DFT results

formula, space group, theory, remark, result
Pd6Pt, "C2/m, #12", r²SCAN, -, unit-cell volume (14 atoms) 209.3 Å³
Fe3Au2, "P4/mmm, #123", HSE, -, unit-cell volume 151.4 Å³; number of atoms in the cell 10
Sr4YPt4, "C2/m, #12", GGA-PBEsol, -, unit-cell volume (18 atoms) 478.5 Å³
Ge5Si3, Cm, GGA-PBE, -, unit-cell volume 359.9 Å³; number of formula units Z 2
La2AuTl, "Pmma, #51", r²SCAN, -, unit-cell volume 232.3 Å³; number of formula units Z 2
In5P3As2, I-4m2, SCAN, -, unit-cell volume 531.4 Å³; number of formula units Z 2
Mg2ZnCu3, "R-3m, #166", r²SCAN, -, unit-cell volume (hexagonal axes) 259.6 Å³; number of formula units Z 3
In2Al3BN6, "R3, #146", GGA-PBEsol, -, unit-cell volume (hexagonal axes) 415.6 Å³; number of atoms in the cell 36
MnV2Te4, "Fd-3m, #227", r²SCAN+rVV10, -, unit-cell volume 1508 Å³; number of atoms in the cell 56
K2SnCd2Te4, "C2/m, #12", r²SCAN+SOC, -, unit-cell volume (Z = 2) 635.7 Å³; volume per atom 35.32 Å³
YScAuAg, "F-43m, #216", r²SCAN, -, unit-cell volume (Z = 4) 344.0 Å³
CuAg3Al3, "R3m, #160", GGA-PBEsol, -, "unit-cell volume (hexagonal axes, 21 atoms) 326.4 Å³"
Li4PCl, "R-3m, #166", DFT-LDA, -, "unit-cell volume (hexagonal axes, 18 atoms) 308.3 Å³"
Hf2VCN2, "Imm2, #44", r²SCAN, not the ground state; doubtful, unit-cell volume 132.1 Å³; number of atoms in the cell 12
Ca4HgSe5, R-3m, r²SCAN, -, unit-cell volume (hexagonal axes) 775.4 Å³; number of formula units Z 3
NH4V(NH3)O(PO4), "P2_1, #4", r²SCAN+U+rVV10, -, unit-cell volume 272.3 Å³; number of formula units Z 2
SrNbVO6, "P2_12_12_1, #19", r²SCAN+rVV10, -, unit-cell volume (36 atoms) 446.8 Å³
Ta2WS6, "Cm, #8", PBE+D3(BJ), -, unit-cell volume 326.6 Å³; number of atoms in the cell 18
MnBr2, P-3m1, r²SCAN+D3, D3 may have made this false, unit-cell volume 79.68 Å³; number of formula units Z 1
KV2S2O, "P4/mmm, #123", GGA-PBEsol, -, unit-cell volume (Z = 1) 103.0 Å³
ordered Mg0.25Zn0.75O, "Pmn2_1, #31", r²SCAN+rVV10, -, unit-cell volume (16 atoms) 187.7 Å³; volume per atom 11.73 Å³
Sn2GeSe3, "P-3m1, #164", PET-MAD-S 1.6 (machine-learned potential), -, unit-cell volume 154.2 Å³; number of atoms in the cell 6
LaLuSc2O6, Pm, SevenNet-0+D3(BJ) (machine-learned potential), -, unit-cell volume (10 atoms) 127.8 Å³
silver hexafluorophosphate, "Fm-3m, #225", DFT-LDA, -, unit-cell volume 496.0 Å³; number of formula units Z 4
Ti2TaRu, "Ama2, #40", SevenNet-0 (machine-learned potential), -, unit-cell volume 258.4 Å³; number of formula units Z 4; volume per atom 16.15 Å³
ScZrMo4, "F-43m, #216", r²SCAN, -, unit-cell volume (Z = 4) 435.4 Å³
Zr2Tc2C3, "C2/m, #12", r²SCAN, -, unit-cell volume (14 atoms) 178.6 Å³; volume per atom 12.76 Å³
magnesium metagermanate, "R32, #155", GGA-PBEsol, -, "unit-cell volume (hexagonal axes, Z = 6) 290.7 Å³; volume per atom 9.692 Å³"
rock-salt cadmium telluride, "Fm-3m, #225", rMS-RPBEl, -, unit-cell volume 225.2 Å³; number of atoms in the cell 8
Ir2CoZn, "R3m, #160", MACE-MPA-0 (machine-learned potential), -, unit-cell volume (hexagonal axes) 164.0 Å³; number of formula units Z 3
Tl2TiO3, "Pnma, #62", GGA-PBEsol, -, unit-cell volume 470.0 Å³; number of atoms in the cell 24
GdMg9, "R-3m, #166", GGA-PBE, -, unit-cell volume (hexagonal axes) 723.9 Å³; number of formula units Z 3; volume per atom 24.13 Å³